Simulation summary

Q: What does WC give for Ti2CoAl3 (space group P4mm)?
A: The cell volume (6 atoms) is 87.40 Å³ and the volume per atom is 14.57 Å³.

Task: estimate the DFT-LDA result for AlGaNP (space group Pmn21).
Answer: unit-cell volume 118.8 Å³, number of atoms in the cell 8 and volume per atom 14.85 Å³

Q: What does DFT (r2SCAN) give for NbNi7As2 (space group I4/mmm)?
A: The unit cell volume (20 atoms) is 256.4 Å³.

Task: estimate the AM05 result for Sc2Al (space group P63/mmc, #194).
Answer: unit-cell volume (Z = 2) 124.4 Å³

Task: estimate the DFT (r2SCAN) result for Y3NpSb4 (space group Pm-3m, #221).
Answer: unit cell volume (Z = 1) 241.6 Å³

Q: What does DFT (r2SCAN) give for BaPd4Pt (space group Cmmm, #65)?
A: The unit cell volume is 231.4 Å³ and the number of formula units Z is 2.

Task: estimate the PET-OMAD-S (machine-learned potential) result for Sn3C (space group P-3m1).
Answer: unit cell volume (Z = 2) 182.9 Å³

Q: What does DFT (PBEsol) give for AgCdAl8 (space group P3m1, #156)?
A: The unit cell volume is 167.3 Å³ and the number of atoms in the cell is 10.

Q: What does WC give for double perovskite Ba2MgMoO6?
A: The unit-cell volume is 524.7 Å³ and the number of formula units Z is 4.

Q: What does DFT (r2SCAN) give for ScCrN2 (space group R-3m, #166)?
A: The unit cell volume (hexagonal axes) is 119.6 Å³ and the number of atoms in the cell is 12.

Q: What does rev-vdW-DF2 give for Zn4Sb3PI4 (space group Cm, #8)?
A: The unit cell volume is 779.1 Å³, the number of formula units Z is 2 and the volume per atom is 32.46 Å³.

Q: What does DFT (PBEsol) give for FeInAl2 (space group I4/mmm, #139)?
A: The unit-cell volume (Z = 2) is 120.1 Å³.